Within r2SCAN with spin-orbit coupling, Au3Hg2Bi (R3m, No. 160) is found to have a Fermi-surface-averaged spin splitting in r²SCAN of 131 meV.